First-principles data

Crystal & Symmetry & Functional & Result \\
\hline
Si₅N₂S₂Cl₁₀ & P1 & r2SCAN+D4 & unit-cell volume 499.1 Å³; number of formula units Z 1; volume per atom 26.27 Å³ \\
CsCl-type ZrZn & - & r²SCAN & unit cell volume (Z = 1) 36.75 Å³; volume per atom 18.37 Å³ \\
TiF2 & Fm-3m & GGA-PBE & conventional cell volume 140.0 Å³; number of atoms in the cell 12 \\
Cu₁₂Pt₃Ni & Im3̄m & r²SCAN & volume of the conventional unit cell 391.0 Å³; number of atoms in the cell 32; volume per atom 12.22 Å³ \\
Ti₃NbO₈ & P6₃mc & GGA-PBEsol & volume of the unit cell 278.2 Å³; number of atoms in the cell 24 \\
W6PdIr & Pm-3 & LAK & unit-cell volume (8 atoms) 126.7 Å³ \\
Li₂RbO₃ & Imm2 & r²SCAN & conventional cell volume (Z = 4) 336.7 Å³; volume per atom 14.03 Å³ \\
Co2Al & P-3m1 & r²SCAN & volume of the conventional unit cell (Z = 2) 68.71 Å³ \\
Hg₄Sn₂Se₃Te₃ & Cm & GGA-PBE & unit cell volume 667.1 Å³; number of formula units Z 2 \\
Cu₂Pd₆Ge & C2/m & GGA-PBEsol & cell volume V (Z = 2) 249.4 Å³; volume per atom 13.86 Å³ \\
rock-salt HgSe & - & r²SCAN & unit cell volume (Z = 4) 188.9 Å³ \\
ZnNi₂Ge & P4/mmm & HSE & unit cell volume 47.68 Å³; number of atoms in the cell 4 \\